Within PBEsol, Cs3FBr2 (P-3m1, trigonal) is found to have a volume of the unit cell of 231.6 Å³, a number of formula units Z of 1 and a volume per atom of 38.61 Å³.
Within PET-MAD-S 1.6 (machine-learned potential), D019 Ti3Sn (P63/mmc) is found to have a volume of the unit cell (8 atoms) of 143.8 Å³.
Within r2SCAN0, CaFe4Sb12 (Im-3) is found to have a volume of the unit cell (34 atoms) of 808.5 Å³.
Within r2SCAN, Ti3Ru2In3 (P-62m, hexagonal) is found to have a volume of the unit cell of 140.7 Å³ and a number of formula units Z of 1.
Cr2CoNi5 (I4/mmm, tetragonal) was studied in MEAM (force field), where its volume of the unit cell (16 atoms) equals 177.9 Å³ and its volume per atom equals 11.12 Å³.
LiNbBr6 (R-3, rhombohedral) was studied in r2SCAN+D4, where its volume of the unit cell (hexagonal axes) equals 669.1 Å³ and its number of formula units Z equals 3.
Mg3CrSe4 (Pm-3m, cubic) was studied in r2SCAN, where its volume of the unit cell (Z = 1) equals 160.5 Å³ and its volume per atom equals 20.06 Å³.
Zr2MnZn16 (R3m, rhombohedral) was studied in r2SCAN, where its volume of the unit cell (hexagonal axes, Z = 3) equals 841.3 Å³.
Ca10LiIn (P-1, triclinic) was studied in PBEsol, where its volume of the unit cell equals 439.6 Å³ and its number of formula units Z equals 1.
Within GFN1-xTB (tight binding), MnP-type NiSi (Pnma) (remark: doubtful: it relaxed to a cell whose proportions differ from the given one's by over 8%) is found to have a volume of the unit cell (Z = 4) of 111.6 Å³.
Co2Cu3Al2 (R3m) was studied in PBEsol, where its volume of the unit cell (hexagonal axes) equals 251.4 Å³, its number of formula units Z equals 3 and its volume per atom equals 11.97 Å³.
CrSeTe (P3m1, trigonal) was studied in optB88-vdW, where its volume of the unit cell equals 72.47 Å³, its number of atoms in the cell equals 3 and its volume per atom equals 24.16 Å³.
Mg2Sn(CN2)N2 (I-4m2, tetragonal) was studied in HSE06, where its volume of the unit cell (Z = 2) equals 220.3 Å³.
Sr2NCl (R-3m) was studied in HSE06+D3, where its volume of the unit cell (hexagonal axes) equals 263.0 Å³ and its number of atoms in the cell equals 12.
Within r2SCAN+rVV10, SrCaAgSb (F-43m, cubic) is found to have a volume of the unit cell of 455.5 Å³, a number of formula units Z of 4 and a volume per atom of 28.47 Å³.
Within PBE+U, SrMn4AlO7 (Cmc2_1, orthorhombic) is found to have a volume of the unit cell of 696.8 Å³ and a number of atoms in the cell of 52.
wurtzite AlSb was studied in PBEsol, where its volume of the unit cell (4 atoms) equals 117.3 Å³.
Fe2Co2In (R-3m) was studied in r2SCAN, where its volume of the unit cell (hexagonal axes) equals 196.4 Å³ and its number of atoms in the cell equals 15.
Within PBEsol, TiNiSi2 (P4/mmm, tetragonal) is found to have a volume of the unit cell (4 atoms) of 49.71 Å³.
Within r2SCAN, Cd2FeSbO6 (R3, rhombohedral) is found to have a volume of the unit cell (hexagonal axes) of 370.5 Å³ and a number of formula units Z of 3.
Within WC, MgCd3Se3S (R3m, rhombohedral) is found to have a volume of the unit cell (hexagonal axes, 24 atoms) of 649.1 Å³ and a volume per atom of 27.05 Å³.
Within r2SCAN+rVV10, 1T-NbTe2 (P-3m1, trigonal) is found to have a volume of the unit cell (Z = 1) of 81.39 Å³.
EuCdSi (P-6m2, hexagonal) was studied in r2SCAN, where its volume of the unit cell equals 75.72 Å³ and its number of formula units Z equals 1.
Within r2SCAN, HfFeAs (Pnma, orthorhombic) is found to have a volume of the unit cell (Z = 4) of 186.1 Å³.
Ba2ScTaO6 (Pmm2) was studied in PBEsol, where its volume of the unit cell (Z = 1) equals 138.2 Å³ and its volume per atom equals 13.82 Å³.
Within LAK, SrInGeH (P3m1, trigonal) is found to have a volume of the unit cell of 92.32 Å³, a number of formula units Z of 1 and a volume per atom of 23.08 Å³.
NiSe2 (Pbca, orthorhombic) was studied in rVV10, where its volume of the unit cell (12 atoms) equals 218.2 Å³ and its volume per atom equals 18.18 Å³.
CsRb4I5 (Immm) was studied in r2SCAN+rVV10, where its volume of the unit cell equals 1006 Å³ and its number of atoms in the cell equals 20.
Within HSE06, EuNi3 (R-3m, rhombohedral) (remark: doubtful: the cells may be in different spin or electronic states, so their differences needn't come from the stated change) is found to have a volume of the unit cell (hexagonal axes, Z = 3) of 213.6 Å³.
NaCeS2 (R-3m, rhombohedral) was studied in SCAN0, where its volume of the unit cell (hexagonal axes) equals 294.8 Å³, its number of atoms in the cell equals 12 and its volume per atom equals 24.57 Å³.
Hf6Nb2Mn11 (P-6m2, hexagonal) was studied in r2SCAN, where its volume of the unit cell (19 atoms) equals 308.4 Å³ and its volume per atom equals 16.23 Å³.
Within B1WC, KBa2InBr6 (R3, rhombohedral) is found to have a volume of the unit cell (hexagonal axes, Z = 3) of 1238 Å³ and a volume per atom of 41.27 Å³.